First-principles data

At the r²SCAN level, Y6Au5Sn in Cmmm shows an avg. Bader charge (Y) of 1.71 e, an avg. Bader charge (Au) of -1.76 e and an avg. Bader charge (Sn) of -1.47 e.
According to HSE, Se on As's site next to a vacancy of As in zinc-blende GaAs in F-43m (remark: Se_As–v_As(-2) can rearrange into a lower defect; Se_As–v_As can rearrange into a lower defect) has a net spin moment at charge -2 of 0 μ_B.
According to r2SCAN with HSE06 band edges, the Hᵢ defect in V₂Bi₄O₁₁ in Cm (at the defect's most favorable μ limit) (remark: further charges may be stable; The perfect crystal gains by a distortion that a defect or a carrier set off in another calculation, so it is probably unstable at 0 K, and these numbers are for the undistorted form) has an E_form at the VBM (q = +1) of -1.63 eV and an E_form at the VBM (q = 0) of 1.16 eV.
At the r²SCAN level, ZnCu₄Ni in C2/m shows a product of resistivity and electron mean free path along the least favourable axis of 9.62 ×10⁻¹⁶ Ω m².
According to HSE06 with spin–orbit coupling, holes in Mo₃KS₃ in P6₃/m has a thermopower at 300 K for a doping level of 1e+18 cm⁻³ of 1 μV/K and a thermopower at 300 K for a doping level of 1e+19 cm⁻³ of 4 μV/K.
According to GGA-PBEsol, Mo2CuAl in P4/mmm (on the lattice of Ti2CuAl) has a lowest optical-branch frequency at the BZ center (negative for an imaginary mode) of 126.5 cm⁻¹.
At the r2SCAN+rVV10 level, amorphous Ge16Se84 (remark: a learned potential made the glass) shows a ⟨Z*⟩ of Ge of 2.33 e and a ⟨Z*⟩ of Se of -0.44 e.
At the r²SCAN level, PtFeMn₆ in P4/mmm shows a magnetic moment at the Fe site of 2.67 μ_B and a magnetic moment at the Pt site of 0.13 μ_B.
According to r²SCAN, Ga₂Ni₆Pr₃ in Im3̄m has a volume of 16.8 Å3/atom.
At the r2SCANh level, CaTiO₃ (calcium titanium oxide) in Pbcm shows a net magnetic moment μ of 0.00 μB/atom.
According to v2-sregTM, InPd₇ in I4/mmm has a mean density of states in a window of roughly ±0.2 eV centred on EF of 1.227 states/eV per atom.
According to r²SCAN, Ni₄Mg₃Sc in P4/mmm has a spectral width of the hyperbolic regime of 0.00 eV and a mean interband ε″ (800–2500 nm) of 30.
According to r2SCAN+rVV10, Pd(100) (Fm3̄m) grown on Bi₄Te₃(101̄1) (R3̄m) has a minimum interfacial distance of 2.53 Å and an interfacial dipole energy of 0.59 eV.
At the HSE level, Ba₃CoC₃N₃ in P6₃/m shows a calculated E_gap of 1.18 eV.
At the r²SCAN level, Te substituting for Si at the Ti₅Si₃(0001)/Si(111) interface (1.95×10¹⁴/cm²) (remark: another sort of site lies lower; the contact is strongly strained; a lone dopant may differ; an idealized interface; this method failed its lab check) shows an E_rel (Si site, Ti₅Si₃ interior, main interface site = 0) of 0.70 eV.
According to r²SCAN, Zn₂Au₃Cu in Cmmm has a Cu 3d partial density of states at the Fermi level per eV per Cu atom of 0.10, an Au 5d partial density of states at the Fermi level per eV per Au atom of 0.065 and a Zn 3d partial density of states at the Fermi level per eV per Zn atom of 0.006.
At the r2SCAN with spin–orbit coupling level, AuCs₂Br₇ in I4/mmm shows a spin splitting of the valence band of 0.00 meV, a linear-in-k valence-band spin-splitting parameter of 0.00 eV Å, a conduction-band spin splitting of 0.00 meV and a CB spin-splitting coefficient α of 0.00 eV Å.
At the r²SCAN level, Ir-193 Mossbauer data on IrRhCo₄ in F4̄3m shows an isomeric shift of iridium referred to Ir metal of -0.37 mm/s and a nuclear quadrupole splitting of Ir of 0.00 mm/s.
According to r2SCAN+rVV10 with HSE06 band edges, the V_{Te} defect in CdMgTe₂ in P4̄m2 (at the defect's most favorable μ limit) (remark: further charges may be stable) has an E_form at the VBM (q = +2) of 0.02 eV, an E_form at the VBM (q = +1) of 1.53 eV, an E_form at the VBM (q = 0) of 2.12 eV, an E_form at the VBM (q = -1) of 4.30 eV and an E_form at the VBM (q = -2) of 6.43 eV.
At the GGA-PBEsol level, the (1 1 0) OsYSi₃ surface in I4mm shows a surface energy σ of 1.78 J m⁻².
At the r2SCAN+rVV10 level, Y₂I₃ in C2/m shows a C46 of -1.1 GPa.
According to r²SCAN, KTlTeO3 in P-3 has a hole effective mass in the ab plane of 5.6 m₀ and a hole effective mass along c of 0.60 m₀.
At the r²SCAN level, TiMo6 in R-3m shows a volume of 15.6 Å3/atom.
According to r²SCAN, Ba2Au4InGe3 in P-4m2 has a Ba 5d partial density of states at the Fermi level per eV per Ba atom of 0.46, an Au 5d partial density of states at the Fermi level per eV per Au atom of 0.12, an In 5s partial density of states at the Fermi level per eV per In atom of 0.091, an In 5p partial density of states at the Fermi level per eV per In atom of 0.50, a Ge 4s partial density of states at the Fermi level per eV per Ge atom of 0.045 and a Ge 4p partial density of states at the Fermi level per eV per Ge atom of 0.55.